Computed values

cubic Lu₃TlN (Pm3̄m) was studied in r2SCAN, where its plasma frequency equals 3.35 eV, its rms Fermi velocity equals 4.93 ×10⁵ m/s and its resistivity times mean free path equals 21.6 ×10⁻¹⁶ Ω m².